Simulation summary

compound & space group & method & result & measured \\
\hline
Sc2MoGaC2 & P63/mmc & r2SCAN & shear modulus 99 GPa; Young's modulus 242 GPa & - \\
Sr2ScPt4Al3 intermetallic & P-4m2 & r2SCAN & shear modulus 26.5 GPa; Young's modulus 72.8 GPa; Poisson ratio 0.37; density 8.75 g/cm³; hydrostatic bulk modulus 96.4 GPa; universal anisotropy index 0.62 & - \\
Mo2MnB4 & Immm & r2SCAN & shear modulus 167 GPa; Young's modulus 414 GPa & - \\
barium iridium germanide BaIrGe & P4/nmm & r2SCAN & shear modulus 21 GPa; Young's modulus 52 GPa & - \\
AsF5 (arsenic pentafluoride) & I4/m & r2SCAN+rVV10 & shear modulus 21.6 GPa; Young's modulus 51.6 GPa; Poisson ratio 0.19; density 3.87 g/cm³; hydrostatic bulk modulus 17.1 GPa; universal anisotropy index 6.0 & - \\
B2 TiNi & Pm-3m & r2SCAN & shear modulus 34.5 GPa; Young's modulus 97 GPa & Young's modulus 83 GPa (austenite, approximate value); TiNi (phase not stated): shear modulus 27 GPa (parent (austenite) phase) \\
Ti4CN3 & P2/c & r2SCAN & shear modulus 206 GPa; Young's modulus 499 GPa; Poisson ratio 0.21; density 5.29 g/cm³; hydrostatic bulk modulus 286 GPa; universal anisotropy index 0.02 & - \\
La2CoPd3As4 & P-4m2 & r2SCAN & shear modulus 41.7 GPa; Young's modulus 111 GPa; Poisson ratio 0.34; density 8.23 g/cm³; hydrostatic bulk modulus 113 GPa; universal anisotropy index 0.26 & - \\
C2H3N (acetonitrile) & Cmc21 & r2SCAN+rVV10 & shear modulus 7.7 GPa; Young's modulus 19.2 GPa; Poisson ratio 0.24; density 1.21 g/cm³; hydrostatic bulk modulus 12.4 GPa; universal anisotropy index 0.73 & - \\
calcium hafnium tantalum arsenide Ca2HfTaAs4 & P2/m & r2SCAN & shear modulus 57.0 GPa; Young's modulus 140 GPa; Poisson ratio 0.23; density 7.02 g/cm³; hydrostatic bulk modulus 85.3 GPa; universal anisotropy index 0.78 & - \\
Ag2SrGeS4 & I222 & r2SCAN & shear modulus 18 GPa; Young's modulus 49 GPa & - \\
C7H12N6 & P-1 & r2SCAN+rVV10 & shear modulus 11.1 GPa; Young's modulus 28.2 GPa; Poisson ratio 0.27; density 1.52 g/cm³; hydrostatic bulk modulus 17.5 GPa; universal anisotropy index 4.3 & - \\
C7H11N3O2S & P-1 & r2SCAN+rVV10 & shear modulus 7.4 GPa; Young's modulus 19.3 GPa; Poisson ratio 0.30; density 1.57 g/cm³; hydrostatic bulk modulus 14.6 GPa; universal anisotropy index 10 & - \\
NbMo2Re intermetallic & F-43m & r2SCAN & shear modulus 135 GPa; Young's modulus 348 GPa & - \\
Sr3Ga3Al2 intermetallic & Cmcm & r2SCAN & shear modulus 32.5 GPa; Young's modulus 77.8 GPa; Poisson ratio 0.20; density 4.25 g/cm³; hydrostatic bulk modulus 42.6 GPa; universal anisotropy index 0.26 & - \\
CuC10N2H6I4Cl2 & P-1 & r2SCAN+rVV10 & shear modulus 5.2 GPa; Young's modulus 13.7 GPa; Poisson ratio 0.31; density 3.04 g/cm³; hydrostatic bulk modulus 9.9 GPa; universal anisotropy index 4.8 & - \\